DFT results

SiC (Imm2, No. 44)
functional: DFT-PBEsol
D_calc: 2.956 g/cc
mean nearest-neighbour (NN) spacing: 1.741 Å
length of lattice vector a: 3.067 Å
length of lattice vector b: 5.645 Å
c: 5.203 Å
average nearest-neighbor distance at the 4-coordinate C site: 1.830 Å
lab value: SiC (2H wurtzite, P63mc): density = 3.2 g/cm³ (single crystal, X-ray density, X-ray diffraction)